[r2SCAN] crystalline Hf in contact with a-ZrO2 (remark: a learned potential made the glass): electrode work function (WF) after interface cleavage = 4.220 eV, unrelaxed work of adhesion = 4.746 J/m²